DFT results

Compound & Space group & Case & experiment & Functional & Computed electronic band gap [eV] \\
\hline
Mg3Au2Zn & P4/mmm & (110) surface, 11.7 Å film & - & MVS & 0.00 \\
CaReN₃ & C2/c, no. 15 & - & - & G0W0 with spin-orbit coupling & 3.09 \\
LaCrTeO6 & P-31c & - & - & HSE06 hybrid DFT & 4.45 \\
GaAlN2 & P3m1 & - & - & DD-RSH-CAM with spin-orbit coupling & 4.91 \\
KBiGeTe₃ & P3m1, no. 156 & - & - & HSE06 hybrid DFT & 1.41 \\
C8H10Cl2N6Zn & C2/c & - & - & HSE06 hybrid DFT & 3.08 \\
RbBa₂Nb₃O₁₀ & P4/mmm, no. 123 & - & - & HSE06 hybrid DFT & 2.80 \\
BaMgO₂ & P3₁21, no. 152 & - & - & HSE06 hybrid DFT & 4.71 \\
TiGeO₄ & I4̄m2, no. 119 & biaxially strained by +1.2% in the (001) plane & - & r2SCAN meta-GGA & 2.88 \\
Cs₂NpSe₃ & C2/m, no. 12 & - & - & HSE06 hybrid DFT & 2.05 \\
SrLaAuSTe₂ & Cmcm, no. 63 & biaxially strained by -0.8% in the (001) plane & - & PBEsol+D3 & 0.78 \\
Ta2Co & I4/mcm & +3% uniaxial strain along [110] & unstrained Ta2Co (C16, I4/mcm): band gap = 0 eV (a metal, no gap) & LAK & 0.00 \\
ScGaAl₂O₆(101̄0) surface & P3̄m1, no. 164 & 10.9 Å thick & - & DFT-LDA & 2.41 \\
SrPbTe₂ & P4/mmm, no. 123 & - & - & HSE06 hybrid DFT & 1.54 \\
Zr₂TaVGe₂ & Immm, no. 71 & - & - & optB88-vdW & 0.00 \\
Ga₄SnSb₂Te & I4̄2m, no. 121 & - & - & HSEsol & 0.81 \\